Calculated properties

crystal  space group  theory  density of states at the Fermi energy including spin-orbit interaction [per eV per atom]
Y5Te5S2  C2/m  r2SCAN+rVV10  0.16